Computed values

Q: What does r²SCAN give for NbFe₂Pd₆ [C2/m]?
A: The mean Bader basin volume (Nb) is 12.8 Å³, the mean Bader basin volume (Fe) is 11.2 Å³ and the mean Bader basin volume (Pd) is 16.1 Å³.

Task: estimate the r²SCAN result for YTaFe4 [F-43m].
Answer: field gradient Vzz (Y) 0.00 ×10²¹ V/m², field gradient Vzz (Ta) 0.00 ×10²¹ V/m², field gradient Vzz (Fe) -6.10 ×10²¹ V/m² and field gradient's asymmetry (Fe) 0.00